Calculated properties

## Ta$_2$SiTe$_2$ (R3m, no. 160)
DFT (PBEsol) results
magnetization M: 0.00 μ_B/atom

## Na$_2$ZnIn$_2$S$_5$ (C2/m, no. 12)
r2SCAN+rVV10 results
magnetization M: 0.00 μ_B/atom